First-principles data

When zinc-blende CuBr is calculated with r2SCAN+D4, the volume of the unit cell (8 atoms) is 178.2 Å³.
When tetragonal Au8Sb (gold antimonide) in I4/mmm is calculated with PBEsol, the unit cell volume is 320.5 Å³ and the number of atoms in the cell is 18.
When SrY2O4 in Pnma is calculated with HSE06, the unit cell volume (28 atoms) is 408.0 Å³.
We ran r2SCAN on tetragonal Fe-Al compound Fe4Al3 in I4/mmm and found that its volume of the unit cell is 177.6 Å³ and its number of formula units Z is 2.
We ran PBEsol on Li2CuAgO4 in Pmm2 and found that its cell volume V (8 atoms) is 90.00 Å³.
We ran r2SCAN on rhombohedral Ba2AsF in R-3m and found that its unit cell volume (hexagonal axes) is 360.5 Å³, its number of atoms in the cell is 12 and its volume per atom is 30.04 Å³.
When tetragonal W-Fe-Co-Al compound WFe3Co2Al4 in P4/nmm is calculated with r2SCAN, the unit cell volume is 233.8 Å³ and the number of formula units Z is 2.
We ran PBEsol on Zr6GaN in R-3 and found that its unit cell volume (hexagonal axes, Z = 3) is 460.0 Å³.
When hexagonal ZnTi4N3 (zinc titanium nitride) in P63/mmc is calculated with r2SCAN, the cell volume V (Z = 2) is 179.4 Å³.
When monoclinic Rb9NaCu2O6 (rubidium sodium copper oxide) in C2/m is calculated with r2SCAN+rVV10, the conventional cell volume is 834.8 Å³ and the number of formula units Z is 2.
When E-type Gd2Si2O7 in Pnma is calculated with r2SCAN, the cell volume (Z = 4) is 582.1 Å³.
When monoclinic MnWO4(SeO3) in P21/c is calculated with r2SCAN+U+rVV10, the unit cell volume is 474.8 Å³ and the number of formula units Z is 4.
When cubic Fr2AgAsCl6 in Fm-3m is calculated with r2SCAN+rVV10, the unit cell volume (Z = 4) is 1127 Å³.
When tetragonal Sc2FeRh4AlB2 in P4/mmm is calculated with r2SCAN, the cell volume is 138.3 Å³ and the number of formula units Z is 1.
When TiFeNiGa in F-43m is calculated with mBEEF (remark: not the ground state), the unit cell volume (Z = 4) is 197.4 Å³.
We ran MACE-MPA-0 (machine-learned potential) on tetragonal MgGa2SiN4 in I-42m and found that its cell volume V is 179.7 Å³ and its number of atoms in the cell is 16.
We ran PET-OMAD-S (machine-learned potential) on Zr5SiN8 in F-43m and found that its cell volume V is 701.1 Å³ and its number of atoms in the cell is 56.
When orthorhombic Cs2LiMnO4 (cesium lithium manganese oxide) in Cmc21 is calculated with r2SCAN+U, the cell volume (32 atoms) is 593.3 Å³.
We ran r2SCAN on monoclinic Th3B2C3 in P2/m and found that its conventional cell volume is 129.5 Å³ and its number of formula units Z is 1.
We ran PBEsol on orthorhombic K2MgBrClI2 in Immm and found that its volume of the conventional unit cell (14 atoms) is 461.6 Å³.
When hexagonal InAl3Se4 (indium aluminum selenide) in P63mc is calculated with HSE06+D3(BJ), the volume of the unit cell is 396.5 Å³, the number of formula units Z is 2 and the volume per atom is 24.78 Å³.
We ran SevenNet-l3i5 (machine-learned potential) on tetragonal Pd-In compound PdIn8 in I4/mmm (remark: doubtful: it relaxed to a cell whose proportions differ from the given one's by over 8%) and found that its volume of the conventional unit cell is 473.6 Å³ and its number of formula units Z is 2.
We ran r2SCAN on rhombohedral Y-Rh-Pt compound Y3RhPt8 in R3m and found that its volume of the conventional unit cell (hexagonal axes) is 652.3 Å³, its number of atoms in the cell is 36 and its volume per atom is 18.12 Å³.
When orthorhombic Nb3Co6Ga2Si (niobium cobalt gallium silicide) in Immm is calculated with r2SCAN, the unit cell volume is 308.4 Å³ and the number of atoms in the cell is 24.